Simulation summary

Crystal; Space group; Method; Total spin moment per formula unit [μB]
monoclinic Li3FeCr2O6; C2/m; r2SCAN+U; 0.00